First-principles data

| Crystal | Space group | Functional | 400–700 nm absorption cross section per volume of a sphere in water in the small-particle limit [μm²/μm³] | 700–1350 nm absorption cross section per volume of a sphere in water in the small-particle limit [μm²/μm³] |
|---|---|---|---|---|
| SrPdPtBi2 | #11 | r2SCAN+rVV10 | 22 | 7.0 |
| BaPdSnSb | #63 | r2SCAN+rVV10 | 24 | 7.4 |
| In3Ga2Bi2 | #12 | r2SCAN+rVV10 | 8.4 | 2.5 |
| Ir2ZrAl | #139 | r2SCAN | 12 | 2.2 |
| Mg2Zn5 | #72 | r2SCAN | 6.5 | 2.5 |
| LiMgPtSn | #216 | r2SCAN | 23 | 6.3 |
| FrHg3F9 | P6/mmm | r2SCAN | 7.2 | 45 |
| AuGe2S2 | C2/m | r2SCAN+rVV10 | 11 | 5.7 |